DFT results

yttrium zirconium nitride (Y₁₇Zr₂N₂₁) (Pmmm, #47)
functional: r2SCAN
magnetic moment: 0.00 μB per formula unit

Na₃SnBi₂ intermetallic (C2/m, #12)
functional: r2SCAN+rVV10
total spin moment: 0.00 μB/formula unit

Ti6Cr5Al (Immm)
functional: MS-PBEl
remark: another spin order may be lower
magnetic moment per formula unit: 7.1 μB

calcium beryllium oxide (CaBe₂O₃) (P6̄2m, #189)
functional: HSE06
net moment per formula unit: 0.00 μB

BF₃ (P4₁2₁2, #92)
functional: r2SCAN+D4
total magnetic moment: 0.00 μB per formula unit

Zr₃V intermetallic (Fm3̄m, #225)
functional: LDA
remark: another spin order may be lower
magnetic moment per formula unit: 1.30 μB

lithium manganese oxide (LiMnO₂) (Cmc2₁, #36)
functional: r2SCAN+U+rVV10
magnetic moment per formula unit: 0.00 μB

silver zinc aluminum oxide (AgZn₂AlO₄) (Pmn2₁, #31)
functional: r2SCAN+rVV10
magnetic moment: 0.00 μB per formula unit

MnAlSi (C2/c)
functional: r2SCAN+rVV10
M_tot: 0.00 μB per formula unit

Cu2Sb (P4/nmm)
functional: r2SCAN
total magnetic moment: 0.00 μB per formula unit

Mn₃CoPd₂ intermetallic (P4/mmm, #123)
functional: LDA
magnetic moment: 13.16 μB per formula unit

cesium strontium lutetium chloride (CsSrLuCl₆) (P312, #149)
functional: PBE
magnetic moment per formula unit: 0.00 μB

sodium lithium neptunium oxide (Na₂Li₂NpO₅) (Cm, #8)
functional: PBEsol
remark: another spin order may be lower
net magnetic moment: 1.0 μB per formula unit

Gd₂Mg₇Ru intermetallic (P4/mmm, #123)
functional: r2SCAN
remark: the magnetic order is undecided
net moment per formula unit: 14.19 μB

scandium selenide (Sc₁₀Se₁₉) (P4₂/n, #86)
functional: r2SCANh
M_tot: 0.00 μB per formula unit

CsLiWO4 (Cc)
functional: r2SCAN
magnetic moment per formula unit: 0.00 μB

nitratine (NaNO₃) (R3̄c, #167)
functional: r2SCAN
net magnetisation per formula unit: 0.00 μB

Ni4Sb (Imma)
functional: r2SCAN
magnetic moment: 1.62 μB per formula unit

hafnium tantalum indium selenide (Hf₄Ta₁₂InSe₇) (P4mm, #99)
functional: r2SCAN+rVV10
magnetic moment: 0.00 μB/formula unit

sodium iron oxide (Na₂FeO₄) (Cmcm, #63)
functional: r2SCAN+U
magnetic moment: 0.00 μB per formula unit

Ti₆PtIn intermetallic (Pm3̄, #200)
functional: r2SCAN
remark: the magnetic order is undecided
magnetic moment: 0.00 μB/formula unit

HfW intermetallic (Cmmm, #65)
functional: r2SCAN
net magnetic moment: 0.00 μB per formula unit

strontium chromium arsenide (SrCr₂As₂) (I4/mmm, #139)
functional: r2SCAN
total spin moment: 0.00 μB/formula unit

hafnium zirconium carbide (HfZrC₂) (P4/mmm, #123)
functional: r2SCAN
total magnetic moment: 0.00 μB/formula unit

UCoGa₅ intermetallic (P4/mmm, #123)
functional: r2SCAN
magnetic moment: 0.00 μB per formula unit

CsAu (Fm-3m)
functional: r2SCAN
total magnetic moment: 0.00 μB/formula unit

potassium sodium vanadium oxide (K₂Na₂V₂O₇) (P6₃/mmc, #194)
functional: r2SCAN
magnetic moment: 0.00 μB/formula unit

V₂Fe₅ intermetallic (P6/mmm, #191)
functional: PBE
magnetic moment per formula unit: 0.12 μB

LiB₇As₂P₆ (P4̄2m, #111)
functional: PBEsol
total magnetic moment: 0.00 μB per formula unit

vanadium oxide (VO₃) (R3̄m, #166)
functional: PBEsol
magnetic moment: 0.26 μB/formula unit

BaPbSn2O6 (Imm2)
functional: r2SCAN
magnetic moment per formula unit: 0.00 μB

CsRh₂SbAs (I4mm, #107)
functional: PBE
total spin moment per formula unit: 0.00 μB